{"formula": "zinc-blende BP", "sg": "F-43m", "case": "+1.12% shear strain between [110] and [001]", "xc": "PBEsol", "average nearest-neighbor distance [Å]": 1.951, "shortest center-to-vertex distance in the B coordination polyhedron [Å]": 1.951, "largest B–ligand distance in the first coordination shell [Å]": 1.964}